Simulation summary

[r²SCAN+rVV10] intermetallic CrRh5 in Cmmm, (010) facet, 5.6 Å film: density of states within about 0.2 eV of the Fermi level = 1.232 states/eV per atom, spin polarisation near the Fermi level = 24.72 %, largest spin moment on one atom = 2.434 μB